r2SCAN meta-GGA run on Li2AcAlSe3S [Cm] finished: unit-cell volume (Z = 2) = 372.3 Å³
DFT (PBE) run on Sr2TiNbO6 [P4/mmm] finished: unit-cell volume = 128.6 Å³, number of formula units Z = 1, volume per atom = 12.86 Å³
SevenNet-0 (machine-learned potential) run on SrCaRe2Bi4 [P4mm] finished: unit-cell volume = 218.3 Å³, number of formula units Z = 1
r2SCAN meta-GGA run on monoclinic hafnia [P21/c] finished: unit-cell volume (Z = 4) = 138.4 Å³
r2SCAN meta-GGA run on Sc5Co4Ir [P4/mmm] finished: unit-cell volume (10 atoms) = 157.0 Å³, volume per atom = 15.70 Å³
DFT (PBEsol) run on ScTaPd6 [P4/mmm] finished: unit-cell volume (8 atoms) = 121.0 Å³
r2SCAN meta-GGA run on Sr2CaWO6 [Fm-3m] finished: unit-cell volume (Z = 4) = 564.0 Å³
HSE06 hybrid DFT run on LiCu3TiTe4 [P-43m] finished: unit-cell volume = 229.5 Å³, number of atoms in the cell = 9